Calculations on stannite CuZn2GaSe4 with r²SCAN yield a magnitude of the Zn quadrupole coupling constant of 0.417 MHz, a highest nuclear quadrupole resonance frequency of zinc of 0.125 MHz, a gallium electric field gradient (Vzz) of -0.20 ×10²¹ V/m², a Ga-site field-gradient asymmetry parameter of 0.00, a magnitude of the Ga quadrupole coupling constant of 0.833 MHz and a highest nuclear quadrupole resonance frequency of gallium of 0.417 MHz.